compound	symmetry	case	theory	remark	specific surface energy [J/m2]
CsAgF₂	P4/mmm, tetragonal	(111) face	r²SCAN	perhaps lowered by a distortion	0.28